Pb2Si4CGe5 (space group P3m1) by DFT (LDA) -> cell volume V (Z = 1) 246.1 Å³